First-principles data

Formula & Symmetry & Functional & Result \\
\hline
Ca₂Pd₃Ga & R-3m & r2SCAN & E_hull 0.0 meV per atom; cohesive energy 4.03 eV/atom; density of states at the Fermi level 0.42 per eV per atom; Sommerfeld parameter γ from the bare DOS at E_F 5.88 mJ/(mol K²); density ρ 6.93 g/cc \\
Sc2FeC2 & C2/m & r2SCAN & E_hull 32 meV per atom; cohesive energy 6.04 eV/atom; density of states at the Fermi level 0.35 per eV per atom; Sommerfeld parameter γ from the bare DOS at E_F 4.10 mJ/(mol K²); density ρ 4.21 g/cc \\
CaZn₂ & Imma & r2SCAN & E_hull 0.0 meV per atom; cohesive energy 1.99 eV/atom; density of states at the Fermi level 0.46 per eV per atom; Sommerfeld parameter γ from the bare DOS at E_F 3.27 mJ/(mol K²); density ρ 4.59 g/cc \\
Sc4PdPt2Zn & R-3m & r2SCAN & E_hull 3 meV per atom; cohesive energy 5.14 eV/atom; density of states at the Fermi level 0.60 per eV per atom; Sommerfeld parameter γ from the bare DOS at E_F 11.36 mJ/(mol K²); density ρ 8.63 g/cc; formation energy with SOC -1.003 eV/atom \\
CaRh₃B₂ & P6/mmm & r2SCAN & E_hull 0.0 meV per atom; cohesive energy 5.82 eV/atom; density of states at the Fermi level 0.18 per eV per atom; Sommerfeld parameter γ from the bare DOS at E_F 2.52 mJ/(mol K²); density ρ 7.89 g/cc \\
Sc₂Ni₈P & Amm2 & r2SCAN & E_hull 36 meV per atom; cohesive energy 4.89 eV/atom; density of states at the Fermi level 0.69 per eV per atom; Sommerfeld parameter γ from the bare DOS at E_F 17.8 mJ/(mol K²); density ρ 7.01 g/cc \\
NiPt₃B₂ & Pm & r2SCAN & E_hull 46 meV per atom; cohesive energy 5.93 eV/atom; density of states at the Fermi level 0.26 per eV per atom; Sommerfeld parameter γ from the bare DOS at E_F 3.66 mJ/(mol K²); density ρ 15.08 g/cc; formation energy with SOC -0.219 eV/atom \\
YFe₅ & F-43m & r2SCAN & E_hull 107 meV per atom; cohesive energy 4.48 eV/atom; density of states at the Fermi level 1.13 per eV per atom; Sommerfeld parameter γ from the bare DOS at E_F 16.02 mJ/(mol K²); density ρ 7.06 g/cc \\
Zr2Rh5Si & Pbam & r2SCAN & E_hull 0.0 meV per atom; cohesive energy 6.38 eV/atom; density of states at the Fermi level 0.43 per eV per atom; Sommerfeld parameter γ from the bare DOS at E_F 8.08 mJ/(mol K²); density ρ 10.03 g/cc \\
Pd₇SbP₂ & I4/mmm & r2SCAN & E_hull 20 meV per atom; cohesive energy 4.28 eV/atom; density of states at the Fermi level 0.48 per eV per atom; Sommerfeld parameter γ from the bare DOS at E_F 11.3 mJ/(mol K²); density ρ 9.85 g/cc; formation energy with SOC -0.468 eV/atom \\
LaRhZn11 & C2/m & r2SCAN & E_hull 43 meV per atom; cohesive energy 2.25 eV/atom; density of states at the Fermi level 0.31 per eV per atom; Sommerfeld parameter γ from the bare DOS at E_F 9.5 mJ/(mol K²); density ρ 7.80 g/cc \\
Rh4IrZn5 & P4/mmm & r2SCAN & E_hull 18 meV per atom; cohesive energy 4.01 eV/atom; density of states at the Fermi level 0.53 per eV per atom; Sommerfeld parameter γ from the bare DOS at E_F 12.5 mJ/(mol K²); density ρ 11.58 g/cc; formation energy with SOC -0.380 eV/atom \\